Q: What does r²SCAN give for rhombohedral MgAg₂Ga₂ in No. 166?
A: The energy above the ground-state hull is 98 meV/atom, the cohesive energy (E_coh) is 2.63 eV per atom, the N(E_F) is 0.27 per eV per atom, the γ_band is 3.20 mJ/(mol K²) and the crystal density is 7.10 g/cm^3.

Task: estimate the r²SCAN result for Y3CoZn2 in Pnma.
Answer: energy above the ground-state hull 29 meV/atom, cohesive energy (E_coh) 3.61 eV per atom, N(E_F) 0.57 per eV per atom, γ_band 8.10 mJ/(mol K²) and crystal density 5.76 g/cm^3

Q: What does r²SCAN give for tetragonal Mg₅Ag in No. 123?
A: The energy above the ground-state hull is 33 meV/atom, the cohesive energy (E_coh) is 1.96 eV per atom, the N(E_F) is 0.34 per eV per atom, the γ_band is 4.86 mJ/(mol K²) and the crystal density is 3.02 g/cm^3.

Task: estimate the r²SCAN result for triclinic Mg₂Au₆ZnAl in No. 2.
Answer: energy above the ground-state hull 64 meV/atom, cohesive energy (E_coh) 3.26 eV per atom, N(E_F) 0.26 per eV per atom, γ_band 6.2 mJ/(mol K²), crystal density 12.97 g/cm^3 and DFT+SOC formation energy -0.371 eV per atom